r2SCAN meta-GGA gives In15Bi (#187) a permittivity at 633 nm (ε1) of -44 and a permittivity at 633 nm (ε2) of 15. r2SCAN meta-GGA gives Au4GaSn (#12) a permittivity at 633 nm (ε1) of -13 and a permittivity at 633 nm (ε2) of 16. r2SCAN meta-GGA gives SrMg9Al2 (#141) a permittivity at 633 nm (ε1) of -25 and a permittivity at 633 nm (ε2) of 24. r2SCAN meta-GGA predicts that HfNbZn (#38) has a permittivity at 633 nm (ε1) of 1.7 and a permittivity at 633 nm (ε2) of 22. r2SCAN meta-GGA gives La2Au3Zn4In (#115) a permittivity at 633 nm (ε1) of -7.4 and a permittivity at 633 nm (ε2) of 13. r2SCAN meta-GGA gives WMoCr (#156) a permittivity at 633 nm (ε1) of 4.8 and a permittivity at 633 nm (ε2) of 31. r2SCAN meta-GGA predicts that Mg2IrAu (I4/mmm) has a permittivity at 633 nm (ε1) of -10 and a permittivity at 633 nm (ε2) of 19. r2SCAN meta-GGA gives MgCoIn (#47) a permittivity at 633 nm (ε1) of -3.8 and a permittivity at 633 nm (ε2) of 20. r2SCAN meta-GGA gives CaLaPtCu (#216) a permittivity at 633 nm (ε1) of 4.6 and a permittivity at 633 nm (ε2) of 14. r2SCAN meta-GGA gives NiZrSe2 (#10) a permittivity at 633 nm (ε1) of 6.0 and a permittivity at 633 nm (ε2) of 14. r2SCAN meta-GGA gives ordered Mg0.5Zn1.5Zr (#123) a permittivity at 633 nm (ε1) of 1.0 and a permittivity at 633 nm (ε2) of 18. r2SCAN meta-GGA gives Zr6AlO (#148) a permittivity at 633 nm (ε1) of -0.63 and a permittivity at 633 nm (ε2) of 22. r2SCAN meta-GGA predicts that Mg2PtSn2 (#2) has a permittivity at 633 nm (ε1) of 3.2 and a permittivity at 633 nm (ε2) of 19. r2SCAN meta-GGA predicts that Sc2NiCuGa4 (#38) has a permittivity at 633 nm (ε1) of 0.49 and a permittivity at 633 nm (ε2) of 24. r2SCAN meta-GGA gives Zr3PdPt2In2Al (#38) a permittivity at 633 nm (ε1) of 7.6 and a permittivity at 633 nm (ε2) of 32. r²SCAN+rVV10 gives Sr2In3Bi2 (#12) a permittivity at 633 nm (ε1) of -3.0 and a permittivity at 633 nm (ε2) of 20. r2SCAN meta-GGA gives BaCo2N2 (#140) a permittivity at 633 nm (ε1) of 2.1 and a permittivity at 633 nm (ε2) of 15. r2SCAN meta-GGA gives beta-V4As3 a permittivity at 633 nm (ε1) of 5.3 and a permittivity at 633 nm (ε2) of 18. r²SCAN+rVV10 gives La3BiTe2 (#71) a permittivity at 633 nm (ε1) of 5.9 and a permittivity at 633 nm (ε2) of 5.5. r2SCAN meta-GGA predicts that Zr10GaSb6 (P-31m) has a permittivity at 633 nm (ε1) of 0.64 and a permittivity at 633 nm (ε2) of 18. r2SCAN meta-GGA gives TbTl (#221) a permittivity at 633 nm (ε1) of -6.1 and a permittivity at 633 nm (ε2) of 26. r2SCAN meta-GGA predicts that Zr2TiAl3 (#194) has a permittivity at 633 nm (ε1) of 0.76 and a permittivity at 633 nm (ε2) of 19. r2SCAN meta-GGA predicts that YbPtSb (#216) has a permittivity at 633 nm (ε1) of 12 and a permittivity at 633 nm (ε2) of 3.7. r2SCAN meta-GGA predicts that Sr2Ir2Ga (C2/c) has a permittivity at 633 nm (ε1) of 4.7 and a permittivity at 633 nm (ε2) of 15. r2SCAN meta-GGA predicts that Ag9ZnIn2 (#123) has a permittivity at 633 nm (ε1) of -21 and a permittivity at 633 nm (ε2) of 7.5. r2SCAN meta-GGA gives SrPdAl4 (Pmma) a permittivity at 633 nm (ε1) of -1.5 and a permittivity at 633 nm (ε2) of 29. r2SCAN meta-GGA predicts that Sc3Rh4Ga8 (#225) has a permittivity at 633 nm (ε1) of 2.1 and a permittivity at 633 nm (ε2) of 15. r2SCAN meta-GGA gives Ca2PtAu (#38) a permittivity at 633 nm (ε1) of 4.5 and a permittivity at 633 nm (ε2) of 16. r2SCAN meta-GGA gives ordered LaGe0.5Si1.5 (#69) a permittivity at 633 nm (ε1) of -12 and a permittivity at 633 nm (ε2) of 16. r2SCAN meta-GGA predicts that AuCu3-type YbSn3 has a permittivity at 633 nm (ε1) of -26 and a permittivity at 633 nm (ε2) of 26. r2SCAN meta-GGA gives SrMnFeC2 (I-4m2) a permittivity at 633 nm (ε1) of 3.3 and a permittivity at 633 nm (ε2) of 14. r2SCAN meta-GGA predicts that Ta4NbSn2 (#166) has a permittivity at 633 nm (ε1) of 3.0 and a permittivity at 633 nm (ε2) of 22.